Computed values

Compound & Space group & Functional & Unit cell volume [Å³] & Number of atoms in the cell \\
\hline
C & Fd-3m, no. 227 & GFN1-xTB (tight binding) & 44.53 & 8 \\